Calculated properties

In1 Rb1 S2 [I4/mcm, No. 140] | r2SCAN meta-GGA | unit cell volume 445.4 Å³ | number of atoms in the cell 16
Co1 Fe2 Ni3 [Cm, No. 8] | GGA-PBEsol | unit cell volume 128.1 Å³ | number of atoms in the cell 12 | volume per atom 10.67 Å³
LaScO3 [R-3] | r2SCAN meta-GGA | unit cell volume (hexagonal axes) 430.9 Å³ | number of atoms in the cell 30
Al2 Co1 Nb1 [I-4m2, No. 119] | revPBE | unit cell volume (8 atoms) 118.4 Å³
B2 C8 Hg1 N8 [P-3m1, No. 164] | rev-vdW-DF2 | unit cell volume 314.4 Å³ | number of formula units Z 1 | volume per atom 16.55 Å³
Li1 Na1 Sb1 Tl1 [F-43m, No. 216] | r2SCAN meta-GGA | unit cell volume (Z = 4) 390.6 Å³
CsRbBr2F12 [R-3m] | HSE06 hybrid DFT | unit cell volume (hexagonal axes) 883.6 Å³ | number of atoms in the cell 48 | volume per atom 18.41 Å³
Au1 Nb5 Pt4 [P4/mmm, No. 123] | r2SCAN meta-GGA | unit cell volume 163.9 Å³ | number of atoms in the cell 10 | volume per atom 16.39 Å³
Au8 Mo1 W3 [Imm2, No. 44] | MACE-MPA-0 (machine-learned potential) | unit cell volume 401.5 Å³ | number of formula units Z 2 | volume per atom 16.73 Å³
B1 Er1 O3 [C2/c, No. 15] | HSE06 hybrid DFT | unit cell volume (Z = 12) 634.2 Å³
Al1 La1 Mn1 [Imma, No. 74] | r2SCAN meta-GGA | unit cell volume (Z = 4) 268.0 Å³
Cu6 S4 Se4 Sn1 Te1 [Imm2, No. 44] | GGA-PBEsol | unit cell volume 639.8 Å³ | number of formula units Z 2
Al1 Ir6 Sc5 [Immm, No. 71] | PET-OMat-S (machine-learned potential) | unit cell volume 391.5 Å³ | number of atoms in the cell 24
GeSi2 [P-3m1] | GGA-PBEsol | unit cell volume (Z = 2) 126.0 Å³ | volume per atom 21.00 Å³
Rh1 Ru2 [I4/mmm, No. 139] | GGA-PBEsol | unit cell volume (Z = 2) 80.46 Å³ | volume per atom 13.41 Å³
Ti3 W1 Zr2 [R-3m, No. 166] | r2SCAN meta-GGA | unit cell volume (hexagonal axes, Z = 3) 341.7 Å³
Na3MgTl4 [I4/mmm] | r2SCAN meta-GGA | unit cell volume 417.9 Å³ | number of formula units Z 2 | volume per atom 26.12 Å³
ZrTe2 [R-3m] | rev-vdW-DF2 | unit cell volume (hexagonal axes, 9 atoms) 279.4 Å³
Ba2 O4 Pb1 Sr1 [Cmmm, No. 65] | r2SCAN+rVV10 | unit cell volume 305.9 Å³ | number of atoms in the cell 16 | volume per atom 19.12 Å³
Co5 Gd1 [P6/mmm, No. 191] | MACE-MPA-0 (machine-learned potential) (remark: not the ground state) | unit cell volume 83.44 Å³ | number of formula units Z 1
Hf2TiO6 [P-3m1] | r2SCAN meta-GGA | unit cell volume 91.61 Å³ | number of atoms in the cell 9
Al1 Au1 Ca1 Ge1 [R3m, No. 160] | r2SCAN meta-GGA | unit cell volume (hexagonal axes) 257.6 Å³ | number of formula units Z 3
Hg4 Mg2 Se1 Te5 [Cm, No. 8] | GGA-PBEsol | unit cell volume (Z = 2) 793.1 Å³
I1 La1 O1 [P4/nmm, No. 129] | PET-OMAD-S+D3(BJ) (machine-learned potential) | unit cell volume (Z = 2) 145.5 Å³